Task: estimate the r2SCAN+rVV10 result for RaCaMgAs<sub>2</sub> (Cmc2<sub>1</sub>).
Answer: energy above the convex hull 0.0 meV/atom, cohesive energy per atom 3.63 eV/atom, density 5.05 g/cm³ and E<sub>form</sub> (SOC) -1.262 eV/atom

Q: What does r2SCAN give for Li<sub>2</sub>CrHf<sub>2</sub>S<sub>6</sub> (C2/m)?
A: The energy above the convex hull is 14 meV/atom, the cohesive energy per atom is 4.96 eV/atom, the density is 4.84 g/cm³ and the E<sub>form</sub> (SOC) is -1.587 eV/atom.

Q: What does r2SCAN give for KSm(SO<sub>4</sub>)<sub>2</sub>·H<sub>2</sub>O (P2<sub>1</sub>/c) (remark: 4f levels left out)?
A: The energy above the convex hull is 2 meV/atom and the density is 3.48 g/cm³.

Q: What does r2SCAN+rVV10 give for C20H20CoN6O10 (P-1)?
A: The energy above the convex hull is 295 meV/atom, the cohesive energy per atom is 4.93 eV/atom and the density is 1.78 g/cm³.

Q: What does r2SCAN give for RbNaSO4 (P21/m)?
A: The energy above the convex hull is 13 meV/atom, the cohesive energy per atom is 4.30 eV/atom and the density is 3.24 g/cm³.

Task: estimate the r2SCAN+U result for ZnMn<sub>3</sub>O(PO<sub>4</sub>)<sub>3</sub> (P2<sub>1</sub>/m).
Answer: energy above the convex hull 61 meV/atom and density 3.67 g/cm³

Task: estimate the r2SCAN result for BiAgCaF6 (P42nm, tetragonal).
Answer: energy above the convex hull 88 meV/atom, cohesive energy per atom 4.14 eV/atom, density 5.03 g/cm³ and E<sub>form</sub> (SOC) -2.684 eV/atom

Task: estimate the r2SCAN+rVV10 result for C<sub>16</sub>H<sub>14</sub>K<sub>2</sub>N<sub>6</sub>O<sub>5</sub> (C2).
Answer: energy above the convex hull 212 meV/atom, cohesive energy per atom 5.02 eV/atom and density 1.68 g/cm³